1. Ba₅Mn₂Te₂F₁₀ [#166]: r²SCAN+U cell volume (hexagonal axes, Z = 3) 1304 Å³
2. ilmenite-type zinc metagermanate: r²SCAN cell volume (hexagonal axes) 297.3 Å³, number of atoms in the cell 30
3. LaPrTe₂ [#166]: r²SCAN+rVV10 cell volume (hexagonal axes, Z = 3) 397.0 Å³
4. elemental sulfur [#14]: rev-vdW-DF2 cell volume 668.2 Å³, number of atoms in the cell 28, volume per atom 23.86 Å³
5. Ca₃Ag₃Ga₈ [#71]: r²SCAN cell volume (Z = 2) 541.8 Å³, volume per atom 19.35 Å³
6. CuC₂N₂Se₂ [#2]: HSE06+D3(BJ) cell volume (Z = 1) 127.0 Å³
7. Rb₂Zr(BO₃)₂ [#166]: r²SCAN+rVV10 cell volume (hexagonal axes) 448.1 Å³, number of atoms in the cell 33
8. LuIr₄B₄ [#137]: r²SCAN cell volume 212.4 Å³, number of formula units Z 2, volume per atom 11.80 Å³
9. ErPdBi [F-43m]: r²SCAN cell volume (12 atoms) 292.3 Å³, volume per atom 24.36 Å³
10. CoCrO₃ [#161]: r²SCAN cell volume (hexagonal axes, 30 atoms) 271.5 Å³
11. Mg₁₁GaSe₄S₈ [#1]: r²SCANh cell volume 1142 Å³, number of formula units Z 2
12. MnPt [P4/mmm]: optB88-vdW cell volume (Z = 1) 29.24 Å³, volume per atom 14.62 Å³
13. Ta₂WIr [#123]: PBEsol cell volume (4 atoms) 64.88 Å³
14. NaPbSeF [P4/nmm]: optB88-vdW cell volume 174.9 Å³, number of formula units Z 2
15. ZrSiC₂ [#156]: PBE cell volume (8 atoms) 107.7 Å³, volume per atom 13.46 Å³
16. Ga₃P₂As [#119]: r²SCAN cell volume (Z = 2) 252.5 Å³
17. beta-manganese monoselenide: r²SCAN cell volume (8 atoms) 199.3 Å³
18. silver(I) perrhenate [#82]: MACE-MPA-0 (machine-learned potential) cell volume (12 atoms) 401.6 Å³
19. ZrPt₄Au₄ [#139]: PET-OMat-S (machine-learned potential) cell volume 306.0 Å³, number of atoms in the cell 18, volume per atom 17.00 Å³
20. LiZn₄N₃ [#8]: r²SCAN cell volume (16 atoms) 175.7 Å³
21. Ag₅Si [#189]: mBEEF cell volume (6 atoms) 100.3 Å³, volume per atom 16.71 Å³
22. AsP [#12]: r²SCAN+rVV10 cell volume 172.6 Å³, number of atoms in the cell 8
23. NbPt₂ [#71]: PET-MAD-S 1.6 (machine-learned potential) cell volume (Z = 2) 95.54 Å³
24. Cu₄Ga₃Sn₃ [#156]: PBEsol cell volume (10 atoms) 177.0 Å³